Simulation summary

Calculations on KNa2CrF6 [P2_1/c, #14] with r2SCAN+U yield a unit cell volume (Z = 2) of 279.2 Å³.